Computed values

V2O5 (C2/m) by r2SCAN+U => density 2.98 g/cm³, energy above competing phases 40 meV/atom; vs lab value: V2O5 (rhombic, Pmmn): density 3.357 g/cm³ (291 K)
IrRbS2 (R3m) by DFT-r2SCAN => density 6.684 g/cm³, mean distance to the nearest neighbour 2.613 Å, lattice constant a 3.715 Å, lattice constant c 21.32 Å, mean distance from the Rb site to its 16 nearest neighbours 3.604 Å
PdV2C (P63/mmc) by DFT-r2SCAN => density 7.80 g/cm³, energy above competing phases 23 meV/atom, cohesive energy 5.75 eV/atom, states at Fermi level 0.75 per eV per atom
UCo2N2 (C2/c) by DFT-r2SCAN => density 10.27 g/cm³, energy above competing phases 176 meV/atom, cohesive energy 5.66 eV/atom, states at Fermi level 0.64 per eV per atom
Cd3SeTe2 (C222) by DFT-PBEsol => density 6.575 g/cm³, mean distance to the nearest neighbour 2.747 Å, lattice constant a 4.486 Å, lattice constant b 7.531 Å, mean distance from the Cd site to its first shell of neighbours 2.747 Å
zinc tantalate (ZnTa2O6) (C2) by DFT-PBEsol => density 7.82 g/cm³, energy above competing phases 53 meV/atom
BeSiAsP (Cc) by r2SCAN+rVV10 => density 3.36 g/cm³, energy above competing phases 3 meV/atom, cohesive energy 4.20 eV/atom
Al2FeZr3Hf3 (P-62m) by DFT-r2SCAN => density 8.50 g/cm³
Sc4NaS5 (Immm) by DFT-r2SCAN => density 3.30 g/cm³, energy above competing phases 19 meV/atom, cohesive energy 5.26 eV/atom, states at Fermi level 0.38 per eV per atom
Be4Si2C5 (P-3m1) by DFT-r2SCAN => density 2.72 g/cm³, energy above competing phases 333 meV/atom, cohesive energy 5.63 eV/atom, states at Fermi level 0.22 per eV per atom
amorphous Si63Ca14Zn12Zr11 oxide by r2SCAN+rVV10 (remark: a learned potential made the glass) => density 2.98 g/cm³
MoRe3Se2Te6 (P3m1) by r2SCAN+rVV10 => density 8.895 g/cm³, mean distance to the nearest neighbour 2.656 Å, lattice constant a 3.549 Å, lattice constant c 27.01 Å, mean distance from the Re site to its 6 nearest neighbours 2.635 Å
glassy AlSiOxNy (Al:Si = 51:49, O:N = 57:43) by r2SCAN+rVV10 (remark: a learned potential made the glass) => density 2.92 g/cm³
PtSnGe (R-3m) by DFT-r2SCAN => density 10.17 g/cm³, energy above competing phases 109 meV/atom, cohesive energy 4.57 eV/atom, states at Fermi level 0.37 per eV per atom
Sc2Te5O13 (P-1) by r2SCAN+rVV10 => density 5.56 g/cm³, energy above competing phases -11 meV/atom, cohesive energy 4.75 eV/atom
Rh2MoTa (P4/mmm), 3/3 SL by DFT-r2SCAN => density 13.28 g/cm³, mean distance to the nearest neighbour 2.753 Å, lattice constant a 2.790 Å, lattice constant c 23.27 Å, mean distance from Ta to its 12 nearest neighbours 2.790 Å, mean distance from Mo to its 12 nearest neighbours 2.759 Å
Bi3Pd12Y (P4/mmm) by DFT-r2SCAN => density 12.02 g/cm³, energy above competing phases 16 meV/atom, cohesive energy 4.15 eV/atom, states at Fermi level 0.51 per eV per atom
Sn3ZrS7Se (P3m1) by r2SCAN+rVV10 => density 4.440 g/cm³, mean distance to the nearest neighbour 2.584 Å, lattice constant a 3.685 Å, lattice constant c 23.88 Å, mean distance from the Zr site to its 6 nearest neighbours 2.568 Å
AgTi2 (I4/mmm) by DFT-r2SCAN => density 6.598 g/cm³, mean distance to the nearest neighbour 2.830 Å, lattice constant a 2.942 Å, lattice constant c 11.84 Å, mean distance from the Ag site to its 12 nearest neighbours 2.918 Å; vs lab value: a = 2.95 Å (MoSi2 type (C11b))
FeMnNaO4 (P-1) by r2SCAN+U => density 3.98 g/cm³
Cu2PtP2 (Pca21) by r2SCAN+rVV10 => density 9.16 g/cm³, energy above competing phases 67 meV/atom, cohesive energy 4.71 eV/atom, states at Fermi level 0.21 per eV per atom
InPd4Ni2 (Cmmm) by DFT-PBEsol => density 11.13 g/cm³, energy above competing phases 48 meV/atom, states at Fermi level 0.85 per eV per atom
PbPr6O20P4 (P-1) by DFT-HSE06 => density 5.72 g/cm³, energy above competing phases 34 meV/atom
Zn2Pt3Sm (P6/mmm) by DFT-r2SCAN => density 13.71 g/cm³, energy above competing phases 14 meV/atom, states at Fermi level 0.42 per eV per atom
melt-quenched amorphous Fe0.73Ni0.09B0.18 by DFT-r2SCAN (remark: a learned potential made the glass) => density 7.47 g/cm³
CoMn3B4 (Pm) by DFT-r2SCAN => density 6.79 g/cm³, energy above competing phases 38 meV/atom, cohesive energy 5.28 eV/atom, states at Fermi level 0.32 per eV per atom
Ga2SbTe (P-3m1) by r2SCAN+rVV10 => density 5.45 g/cm³, cohesive energy 3.11 eV/atom
CsRbAg2SSe (Amm2) by DFT-HSE06 => density 3.948 g/cm³, mean distance to the nearest neighbour 2.745 Å, lattice constant a 5.600 Å, lattice constant b 5.214 Å, lattice constant c 15.70 Å, mean distance from the Ag site to its 4 nearest neighbours 2.613 Å
Zr2TiNbSi4 (Pm) by DFT-r2SCAN => density 5.530 g/cm³, mean distance to the nearest neighbour 2.542 Å, lattice constant a 5.179 Å, lattice constant b 3.729 Å, lattice constant c 6.774 Å, β of the conventional cell 91.33 °
MoWSnTe6 (Cm) by r2SCAN+rVV10 => density 7.674 g/cm³, mean distance to the nearest neighbour 2.760 Å, lattice constant a 17.17 Å, lattice constant b 3.618 Å, lattice constant c 8.185 Å, β of the conventional cell 97.77 °
CdMg2Se3 (Cc) by DFT-r2SCAN => density 4.065 g/cm³, mean distance to the nearest neighbour 2.586 Å, lattice constant a 7.355 Å, lattice constant b 12.74 Å, lattice constant c 7.361 Å, β of the conventional cell 109.5 °
Ba2SeO5 (I4mm) by DFT-r2SCAN (remark: elastically unstable) => density 5.25 g/cm³